Calculated properties

Task: estimate the r²SCAN+rVV10 result for AgSb₂Te₄ [No. 166].
Answer: theoretical band gap with SOC 0.00 eV

Task: estimate the HSE06 hybrid DFT result for F on O's site next to a vacancy of N in Si2N2O [Cmc21] (remark: F_O–v_N(0) can rearrange into a lower defect; F_O–v_N can rearrange into a lower defect; v_N can rearrange into a lower defect).
Answer: binding energy (positive if bound) for F_{O}• + V_{N}′ ⇌ (F_{O}-V_{N})× 1.82 eV

Q: What does r²SCAN+rVV10 give for KAs₂F₇ [No. 14]?
A: The average electron effective mass is 3.10 m_e.

Q: What does MACE-MPA-0 (machine-learned potential) give for GaAl₆NAs₆ [No. 8]?
A: The E_f is -0.47 eV/atom.

Q: What does r2SCAN meta-GGA give for Sr₂Cu₃AgSn₄ [No. 115]?
A: The ħω_p (intraband, unscreened) is 5.56 eV, the smallest principal Drude plasma energy ħω_p is 4.84 eV, the energy of the lowest-lying plasmon is 11.80 eV, the LSPR quality factor −ε′/ε″ (λ = 633 nm) is 0.97, the solar absorptivity of the opaque material is 36 % and the fraction of daylight transmitted by a 10-nm-thick film is 50 %.

Q: What does r2SCAN meta-GGA give for V₈Mn₂Co [No. 12]?
A: The average Bader volume of V is 11.4 Å^3, the average Bader volume of Mn is 14.4 Å^3 and the average Bader volume of Co is 15.2 Å^3.

Task: estimate the r2SCAN meta-GGA result for SrAgSn₂ [No. 63].
Answer: average Bader volume of Sr 20.2 Å^3, average Bader volume of Ag 24.3 Å^3 and average Bader volume of Sn 31.5 Å^3

Task: estimate the DFT (PBEsol) result for HfMnCoRh [No. 216].
Answer: E_f -0.38 eV/atom